Calculated properties

The Ga self-interstitial in calcium gallium phosphide Ca3Ga2P4 in #15 was studied in r2SCAN with HSE06 band edges, where its (3+/2+) CTL above the VBM equals 0.33 eV, its (3+/2+) CTL below the CBM equals 1.36 eV, its (2+/1+) CTL above the VBM equals 0.44 eV and its (2+/1+) CTL below the CBM equals 1.25 eV.
Within HSE, a neutral P interstitial in InAl7P2As6 in Pm (32-atom cell) is found to have a calculated maximum gap around the Fermi energy of 0.270 eV and a calculated gap between the highest occupied and lowest unoccupied levels of 0.000 eV.
Sn at the In position in As4CdIn4Se in #160 (at (0, 0, 0.4), Wyckoff 3a) was studied in r2SCAN+rVV10 with HSE06 band edges (remark: Its formation energy is below zero at every Fermi level, so either the crystal takes up this defect in bulk, or a competing phase that would limit it isn't listed), where its (1+/0) CTL above the VBM equals 0.43 eV and its (1+/0) CTL below the CBM equals 0.01 eV.
NiPt3 in Imm2 was studied in r²SCAN, where its elastic constant C11 equals 412 GPa, its elastic constant C12 equals 160 GPa, its elastic constant C13 equals 164 GPa, its elastic constant C22 equals 341 GPa, its elastic constant C23 equals 170 GPa and its elastic constant C33 equals 395 GPa.
Within r2SCAN+rVV10, CuGa2ISe3 in #8 is found to have a calculated energy gap of 0.84 eV.
Within r²SCAN, intermetallic Nb3W4Mo4 in #12 is found to have a ρλ along the worst axis of 9.96 ×10⁻¹⁶ Ω m².
the niobium tantalum nitride Nb3Ta2N5 in #8 was studied in MACE-MPA-0 (machine-learned potential), where its G_VRH equals 173.1 GPa, its modulus of elasticity (Hill average) equals 454.6 GPa, its frequency of the highest optical mode at Γ in the computed cell equals 563.0 1/cm, its Poisson's ratio ν_H in the Hill approximation equals 0.313, its polycrystalline longitudinal sound velocity equals 7.675 km s⁻¹ and its transverse wave speed c_T in a polycrystalline solid equals 4.002 km s⁻¹.
Mobile holes (h⁺) in lanthanum copper selenide LaCuSe2 in #14 was studied in HSE06 with spin–orbit coupling, where its Seebeck coefficient S at T = 300 K and doping concentration 1e+18 cm⁻³ equals 394 μV K⁻¹, its Seebeck coefficient S at T = 300 K and doping concentration 1e+19 cm⁻³ equals 207 μV K⁻¹, its Seebeck coefficient S at T = 300 K and doping concentration 1e+20 cm⁻³ equals 74 μV K⁻¹ and its Seebeck coefficient S at T = 300 K and doping concentration 1e+21 cm⁻³ equals 38 μV K⁻¹.
Within HSE, the potassium sodium yttrium fluoride KNaYF5 in #15 is found to have a calculated smallest direct band-gap energy E_g,dir of 8.45 eV and a calculated band gap in the presence of spin-orbit coupling of 8.45 eV.
Li2SiO3 (dilithium metasilicate) in #36 was studied in HSE, where its calculated smallest direct band-gap energy E_g,dir equals 7.50 eV and its calculated band gap in the presence of spin-orbit coupling equals 7.17 eV.
Within r²SCAN, intermetallic CaPd5Sn in #123 is found to have a d_NN(Pd–Sn) of 2.64 angstrom and a d_NN(Ca–Pd) of 2.90 angstrom.
the sodium palladium neptunium sulfide NaPdNp2S4 in #63 was studied in r²SCAN, where its DOS at E_F equals 0.32 per eV per atom.